formula & symmetry & system & functional & cross-section at the first peak of the S K edge by the Bethe-Salpeter equation [Mb] \\
\hline
Ag₂CdS₂Se₂Sn & #5 & - & the Bethe-Salpeter equation for an X-ray absorption spectrum (on r²SCAN's bands) & 0.14 \\
P₂S₆Tl₂ & #71 & element: S, site: S1 & the Bethe-Salpeter equation for an X-ray absorption spectrum (on r²SCAN's bands) & 0.28 \\